Calculated properties

According to PBE, strontium magnesium fluoride [#4] has a b of 17.081 Å, a cell parameter along the c axis of 7.891 Å and a lattice angle β of 104.84 deg.